triclinic C6H13N3O9S2 (P-1) by r²SCAN+rVV10 -> electron mass (along [1−10]) 3.3 m_e
hexagonal AuYS2 (P6_3/mmc) by r²SCAN+rVV10 -> volume 26 Å³ per atom
jarlite-type Al6Sr7Na2F34 by r2SCAN -> hole mass (at 30° from the normal to the ab plane) 11 m_e
a-In28.7Al5.1Sn3.1Ga2.4O60.6 by r²SCAN+rVV10 (remark: a learned potential made the glass) -> mean Born charge (Al) 2.80 e, mean Born charge (Ga) 2.92 e, mean Born charge (In) 3.26 e, mean Born charge (O) -2.10 e, mean Born charge (Sn) 3.98 e
orthorhombic ZnCa2O3 (Cmc2_1), Al_Zn by HSE06 -> transition level above valence band (+1/0) 4.00 eV, transition level below conduction band (+1/0) 0.07 eV
tetragonal ordered WNi3Mg1.5Zn0.5 (I4mm) by MS-B86bl -> formation energy -0.1 eV per atom
tetragonal Al8Fe4Lu (I4/mmm) by r2SCAN -> mean Bader charge (Lu) 1.51 e, mean Bader charge (Fe) -2.13 e, mean Bader charge (Al) 0.88 e
monoclinic Ti4Ag2O9 (C2/m) by r2SCAN -> volume 12 Å³ per atom
orthorhombic Ga2SrSe2S2 (Cccm) by r²SCAN+rVV10 -> rms displacement along one axis at 298 K (Sr) 0.114 Å, rms displacement along one axis at 298 K (Ga) 0.102 Å, rms displacement along one axis at 298 K (Se) 0.103 Å, rms displacement along one axis at 298 K (S) 0.104 Å
monoclinic Zn9Cu3Zr (C2/m) by r2SCAN -> mean Bader charge (Zr) 1.50 e, mean Bader charge (Cu) -0.32 e, mean Bader charge (Zn) -0.06 e
Mg4Pd4Si3 (C2/c) by r2SCAN -> resistivity times mean free path along worst axis 34.6 ×10⁻¹⁶ Ω m²
orthorhombic Mo5NbTa6 (Immm) by PBEsol -> elastic Debye temperature 291.8 K
C-type dysprosium(III) oxide, O_i by r²SCAN with HSE06 band edges -> unpaired electrons (charge +1) 1, unpaired electrons (charge 0) 0.00, unpaired electrons (charge -2) 0.00
orthorhombic RhCeH (Cmc2_1) by r2SCAN -> magnetic moment 0.3 μB per atom
orthorhombic Ca4AsNTe (Cmcm) by r²SCAN+rVV10 -> electron effective mass 0.35 electron masses
monoclinic Ta2CrO5N (C2/m) by r²SCAN+U shifted to the HSE06 gap -> refractive index at long wavelengths 2.38, electronic permittivity 5.67, refractive index at 589 nm 2.48, birefringence at long wavelengths 0.326, birefringence at 589 nm 0.396, Abbe number 17
SrSi2-type barium disilicide, +1% biaxial strain in the (111) plane by r2SCAN -> lowest optical phonon at the zone centre (negative if imaginary) 56.16 cm⁻¹
orthorhombic AlCu2Pd3 (Cmmm) by r2SCAN -> field gradient Vzz (Al) 0.05 ×10²¹ V/m², field gradient's asymmetry (Al) 0.78, quadrupole coupling size (Al) 0.173 MHz, highest NQR line (Al) 0.048 MHz
hexagonal TiLaGe3 (P6_3/mmc) by r2SCAN -> reflectance (450 nm) 55 %, reflectance (550 nm) 50 %, reflectance (633 nm) 49 %, reflectance (650 nm) 49 %
Ni2GaAl (Fm-3m) by r2SCAN -> phonon-limited resistivity at 300 K 7 μΩ cm
tetragonal ordered CuIn0.5Ga0.5S2 (I-4) by HSE06 -> lowest optical phonon at the zone centre (negative if imaginary) 74.72 cm⁻¹
AgCuCdSiS4 (I-4) by r2SCAN -> bulk modulus 73 GPa
CaYAsS (R3m) by r2SCAN -> hole mass (in the ab plane) 0.48 m_e, hole mass (along c) 0.75 m_e
trigonal Ce2CN4 (P-3m1) by r²SCAN shifted to the HSE06 gap -> refractive index at 589 nm (across c) 3.18, refractive index at 589 nm (along c) 3.46
trigonal MnAgCaCl6 (P-31c) by r2SCAN -> mean field temperature 275 K, Curie Weiss temperature 275 K
CsCl-type GaRu by r2SCAN -> magnetic moment 0.0 μB per atom
CaAu12 (I4/mmm) by r2SCAN -> permittivity at 633 nm (ε1) -11, permittivity at 633 nm (ε2) 8.7
V2MoPt (P4/mmm) by r2SCAN -> quadrupole coupling size (Mo) 3.24 MHz, highest NQR line (Mo) 0.973 MHz
rhombohedral Cd2YAsO6 (R3) by r2SCAN -> lowest optical phonon at the zone centre (negative if imaginary) 80.87 cm⁻¹, mean electronic relative permittivity 4.315, long-wavelength refractive index (mean over directions) 2.077, birefringence (extraordinary less ordinary index) -0.055
triclinic C6H6CdN4O4 (P-1) by r²SCAN+rVV10 -> hole density of states mass 7.5 m_e, effective density of valence states at 300 K 5.2e+20 per cm³, distance to the next valence band 0.06 eV
triclinic CuRaP2O7 (P-1) by r2SCAN -> volume 14 Å³ per atom
rhombohedral calcium orthotellurate (R-3) by r²SCAN with spin–orbit coupling -> valence spin splitting 0.00 meV, valence spin splitting coefficient α 0.00 eV Å, conduction spin splitting 0.00 meV, conduction spin splitting coefficient α 0.00 eV Å